DFT results

We ran PBEsol+DMFT on AgNi4Sn [F-43m] and found that its electronic heat capacity coefficient is 27.660 mJ/(mol K²).
We ran PBEsol+DMFT on TiRu$_3$ [Pm$\bar{3}$m, no. 221] and found that its electronic heat capacity coefficient is 12.704 mJ/(mol K²).
We ran PBEsol+DMFT on Rh$_2$Cu$_3$Ni$_3$ [Pmmm, no. 47] (1/1 SL) and found that its electronic heat capacity coefficient is 43.264 mJ/(mol K²).
We ran PBEsol+DMFT on Nb$_6$CN$_5$ [R32, no. 155] and found that its electronic heat capacity coefficient is 13.26 mJ/(mol K²).
When Ti$_4$CrPd$_3$ [P4/mmm, no. 123] is calculated with PBEsol+DMFT, the electronic heat capacity coefficient is 29.480 mJ/(mol K²).
We ran PBEsol+DMFT on Zr$_5$MnSb$_2$ [I4/mcm, no. 140] and found that its electronic heat capacity coefficient is 31.648 mJ/(mol K²).
When VPd$_2$Ag [I4/mmm, no. 139] (lattice parameters set to VPd$_2$Cu values) is calculated with PBEsol+DMFT, the electronic heat capacity coefficient is 27.604 mJ/(mol K²).
We ran PBEsol+DMFT on BaRh$_2$Sn [P6$_3$/mmc, no. 194] (ε$_{biax}$ = -3% in the (10$\bar{1}$0) plane) and found that its electronic heat capacity coefficient is 6.512 mJ/(mol K²).
We ran PBEsol+DMFT on ZrCrAlC [P-6m2] and found that its electronic heat capacity coefficient is 12.424 mJ/(mol K²).
When the (110) face of Co$_2$Pd$_2$Ni [I4mm, no. 107] (film thickness 3.7 Å) is calculated with PBEsol+DMFT, the electronic heat capacity coefficient is 176.75 mJ/(mol K²).
We ran PBEsol+DMFT on a (010) slab of Sc$_3$RhGaAl$_2$Sn$_2$ (t$_{film}$ ≈ 12 Å, surface ∥ parent {10-10}_hex, Mg replacing the outermost Sc) and found that its electronic heat capacity coefficient is 7.263 mJ/(mol K²).
We ran PBEsol+DMFT on NbSn [I4/mmm, no. 139] and found that its electronic heat capacity coefficient is 4.348 mJ/(mol K²).